Calculated properties

r2SCAN gives MoNi8Ir2 (P-1) an energy above the ground-state hull of 94 meV atom⁻¹, a cohesive energy of 5.20 eV atom⁻¹, a total density of states (TDOS) at E$_{F}$ of 1.01 per eV per atom, a γ$_{bare}$ of 26.2 mJ/(mol K²), a mass density of 12.25 g/cm³ and a formation energy E$_{f}$ calculated with spin–orbit coupling (SOC) of -0.010 eV atom⁻¹. r²SCAN+rVV10 predicts that La$_{7}$GaBi$_{2}$N$_{2}$ (I4/mmm) has an energy above the ground-state hull of 19 meV atom⁻¹, a cohesive energy of 5.07 eV atom⁻¹, a total density of states (TDOS) at E$_{F}$ of 0.65 per eV per atom, a γ$_{bare}$ of 18.5 mJ/(mol K²), a mass density of 7.33 g/cm³ and a formation energy E$_{f}$ calculated with spin–orbit coupling (SOC) of -1.119 eV atom⁻¹. r2SCAN predicts that YCu$_{2}$GaSi (I4mm) has an energy above the ground-state hull of 0.0 meV atom⁻¹, a cohesive energy of 4.45 eV atom⁻¹, a total density of states (TDOS) at E$_{F}$ of 0.30 per eV per atom, a γ$_{bare}$ of 3.50 mJ/(mol K²) and a mass density of 6.43 g/cm³. r2SCAN gives VMo$_{6}$ (R-3m) an energy above the ground-state hull of 2 meV atom⁻¹, a cohesive energy of 5.56 eV atom⁻¹, a total density of states (TDOS) at E$_{F}$ of 0.50 per eV per atom, a γ$_{bare}$ of 8.19 mJ/(mol K²) and a mass density of 9.72 g/cm³. r2SCAN gives Ca$_{4}$PdPt$_{3}$ (P4/mmm) an energy above the ground-state hull of 34 meV atom⁻¹, a cohesive energy of 4.56 eV atom⁻¹, a total density of states (TDOS) at E$_{F}$ of 0.20 per eV per atom, a γ$_{bare}$ of 3.84 mJ/(mol K²), a mass density of 8.45 g/cm³ and a formation energy E$_{f}$ calculated with spin–orbit coupling (SOC) of -0.819 eV atom⁻¹. r2SCAN predicts that Pd$_{4}$Cu$_{5}$ (I4/mmm) has an energy above the ground-state hull of 42 meV atom⁻¹, a cohesive energy of 4.07 eV atom⁻¹, a total density of states (TDOS) at E$_{F}$ of 0.48 per eV per atom, a γ$_{bare}$ of 10.17 mJ/(mol K²) and a mass density of 10.44 g/cm³. r2SCAN gives SrNiSn$_{2}$ (Cmcm) an energy above the ground-state hull of 0.0 meV atom⁻¹, a cohesive energy of 3.76 eV atom⁻¹, a total density of states (TDOS) at E$_{F}$ of 0.49 per eV per atom, a γ$_{bare}$ of 4.60 mJ/(mol K²), a mass density of 6.54 g/cm³ and a formation energy E$_{f}$ calculated with spin–orbit coupling (SOC) of -0.519 eV atom⁻¹. r2SCAN gives V2H (I41/amd) an energy above the ground-state hull of 9 meV atom⁻¹, a cohesive energy of 4.07 eV atom⁻¹, a total density of states (TDOS) at E$_{F}$ of 0.71 per eV per atom, a γ$_{bare}$ of 5.01 mJ/(mol K²) and a mass density of 6.00 g/cm³. In experiments on VH0.5 (alloy), the Sommerfeld coefficient is 4.54 mJ/(mol K²). r²SCAN+rVV10 gives Rb$_{3}$Tl$_{2}$S$_{4}$ (C2/c) an energy above the ground-state hull of 67 meV atom⁻¹, a cohesive energy of 3.03 eV atom⁻¹, a total density of states (TDOS) at E$_{F}$ of 0.38 per eV per atom, a γ$_{bare}$ of 8.01 mJ/(mol K²), a mass density of 4.43 g/cm³ and a formation energy E$_{f}$ calculated with spin–orbit coupling (SOC) of -0.850 eV atom⁻¹. r²SCAN+rVV10 predicts that SrNbP (P4/nmm) has an energy above the ground-state hull of 101 meV atom⁻¹, a cohesive energy of 5.02 eV atom⁻¹, a total density of states (TDOS) at E$_{F}$ of 0.24 per eV per atom, a γ$_{bare}$ of 1.74 mJ/(mol K²) and a mass density of 4.50 g/cm³. r2SCAN predicts that Pd$_{8}$Sn$_{2}$P (C2/m) has an energy above the ground-state hull of 39 meV atom⁻¹, a cohesive energy of 4.38 eV atom⁻¹, a total density of states (TDOS) at E$_{F}$ of 0.33 per eV per atom, a γ$_{bare}$ of 8.5 mJ/(mol K²), a mass density of 10.6 g/cm³ and a formation energy E$_{f}$ calculated with spin–orbit coupling (SOC) of -0.489 eV atom⁻¹. r2SCAN gives La$_{2}$Mg$_{6}$Ag (C2/m) an energy above the ground-state hull of 55 meV atom⁻¹, a cohesive energy of 2.46 eV atom⁻¹, a total density of states (TDOS) at E$_{F}$ of 0.49 per eV per atom, a γ$_{bare}$ of 10.44 mJ/(mol K²) and a mass density of 3.77 g/cm³. r2SCAN predicts that LuNi2Ge2 (I4/mmm) has an energy above the ground-state hull of 0.0 meV atom⁻¹, a cohesive energy of 4.93 eV atom⁻¹, a total density of states (TDOS) at E$_{F}$ of 0.59 per eV per atom, a γ$_{bare}$ of 6.95 mJ/(mol K²) and a mass density of 9.43 g/cm³. r2SCAN predicts that CaLa$_{3}$Ga$_{2}$ (Pmc2$_{1}$) has an energy above the ground-state hull of 27 meV atom⁻¹, a cohesive energy of 3.74 eV atom⁻¹, a total density of states (TDOS) at E$_{F}$ of 0.74 per eV per atom, a γ$_{bare}$ of 10.50 mJ/(mol K²) and a mass density of 5.61 g/cm³. r2SCAN predicts that MgPdAuIn (F-43m) has an energy above the ground-state hull of 30 meV atom⁻¹, a cohesive energy of 3.47 eV atom⁻¹, a total density of states (TDOS) at E$_{F}$ of 0.28 per eV per atom, a γ$_{bare}$ of 2.60 mJ/(mol K²), a mass density of 10.5 g/cm³ and a formation energy E$_{f}$ calculated with spin–orbit coupling (SOC) of -0.568 eV atom⁻¹. r²SCAN+rVV10 predicts that ordered Sn$_{0.5}$Ge$_{0.5}$Se (P2$_{1}$/m) has an energy above the ground-state hull of 68 meV atom⁻¹, a cohesive energy of 3.52 eV atom⁻¹, a total density of states (TDOS) at E$_{F}$ of 0.002 per eV per atom, a γ$_{bare}$ of 0.010 mJ/(mol K²), a mass density of 5.86 g/cm³ and a formation energy E$_{f}$ calculated with spin–orbit coupling (SOC) of -0.286 eV atom⁻¹. r2SCAN predicts that Y3Mn2Fe7 (R-3m) has an energy above the ground-state hull of 82 meV atom⁻¹, a cohesive energy of 4.24 eV atom⁻¹, a total density of states (TDOS) at E$_{F}$ of 0.40 per eV per atom, a γ$_{bare}$ of 11.4 mJ/(mol K²) and a mass density of 6.49 g/cm³. r2SCAN predicts that Mg$_{4}$NiIn (Immm) has an energy above the ground-state hull of 0.0 meV atom⁻¹, a cohesive energy of 2.45 eV atom⁻¹, a total density of states (TDOS) at E$_{F}$ of 0.29 per eV per atom, a γ$_{bare}$ of 4.08 mJ/(mol K²) and a mass density of 3.72 g/cm³. r2SCAN gives KPdPu$_{2}$S$_{4}$ (Cmcm) an energy above the ground-state hull of 34 meV atom⁻¹, a cohesive energy of 4.62 eV atom⁻¹, a total density of states (TDOS) at E$_{F}$ of 0.60 per eV per atom, a γ$_{bare}$ of 11.28 mJ/(mol K²), a mass density of 6.60 g/cm³ and a formation energy E$_{f}$ calculated with spin–orbit coupling (SOC) of -1.695 eV atom⁻¹. r2SCAN gives La$_{4}$Sc (I4/mmm) an energy above the ground-state hull of 23 meV atom⁻¹, a cohesive energy of 3.93 eV atom⁻¹, a total density of states (TDOS) at E$_{F}$ of 1.14 per eV per atom, a γ$_{bare}$ of 13.40 mJ/(mol K²) and a mass density of 5.62 g/cm³. r2SCAN predicts that Ru$_{2}$VIn (P4/mmm) has an energy above the ground-state hull of 0.0 meV atom⁻¹, a cohesive energy of 5.19 eV atom⁻¹, a total density of states (TDOS) at E$_{F}$ of 0.46 per eV per atom, a γ$_{bare}$ of 4.36 mJ/(mol K²) and a mass density of 10.27 g/cm³. r2SCAN predicts that SrHfP$_{2}$ (R-3m) has an energy above the ground-state hull of 0.0 meV atom⁻¹, a cohesive energy of 5.13 eV atom⁻¹, a total density of states (TDOS) at E$_{F}$ of 0.09 per eV per atom, a γ$_{bare}$ of 0.88 mJ/(mol K²), a mass density of 5.99 g/cm³ and a formation energy E$_{f}$ calculated with spin–orbit coupling (SOC) of -1.399 eV atom⁻¹. r2SCAN predicts that FePt5Bi (P4/mmm) has an energy above the ground-state hull of 63 meV atom⁻¹, a cohesive energy of 5.25 eV atom⁻¹, a total density of states (TDOS) at E$_{F}$ of 0.48 per eV per atom, a γ$_{bare}$ of 7.84 mJ/(mol K²), a mass density of 16.91 g/cm³ and a formation energy E$_{f}$ calculated with spin–orbit coupling (SOC) of -0.140 eV atom⁻¹. r2SCAN gives Pt$_{2}$PdSb (P4/mmm) an energy above the ground-state hull of 112 meV atom⁻¹, a cohesive energy of 4.71 eV atom⁻¹, a total density of states (TDOS) at E$_{F}$ of 0.90 per eV per atom, a γ$_{bare}$ of 8.52 mJ/(mol K²), a mass density of 15.56 g/cm³ and a formation energy E$_{f}$ calculated with spin–orbit coupling (SOC) of -0.177 eV atom⁻¹.